Simulation summary

tetragonal FeF2(001) on a tetragonal HgCdTe2(001) [zincblende (100)] substrate by r²SCAN+rVV10 with HSE06 band edges -> valence offset (film less substrate) -0.666 eV, conduction offset (film less substrate) 2.61 eV
Fe3Rh (P4/mmm) by r²SCAN+SOC -> magnetic anisotropy constant 0.67 MJ/m³, magnetic anisotropy energy 0.070 meV per magnetic atom, magnetic anisotropy field 0.76 T, magnetic hardness parameter 0.41, bound on the energy product 884 kJ/m³, spin magnetisation 2.22 T; vs observed: Fe0.75Rh0.25 (alloy): saturation moment per atom 2.39 μB (0 K)
α-PbO2-type germanium dioxide (Pbcn), (001)-plane biaxial strain: +1.5% by r²SCAN -> longest distance from O to its first shell of neighbours 1.964 Å, strain normal to the (001) plane -1.015 %
Ag3PSe4 (I-42m), holes by r²SCAN+SOC (remark: The undoped crystal's own electrons and holes change the coefficient by 10 μV/K or more up to 10¹⁸ per cm³ at 600 K and up to 10¹⁹ at 900 K, and the second set's often at heavier doping and lower temperature too. Those values, of which some even have their sign reversed, hang on the gap, and on giving electrons and holes the same relaxation time. r2SCAN usually makes a gap too narrow. HSE06 gives these bands a gap of 1.29 eV) -> Seebeck coefficient at 900 K (doping 1e+18 per cm³) -141 μV/K, Seebeck coefficient at 900 K (doping 1e+19 per cm³) 470 μV/K, Seebeck coefficient at 900 K (doping 1e+20 per cm³) 393 μV/K, Seebeck coefficient at 900 K (doping 1e+21 per cm³) 198 μV/K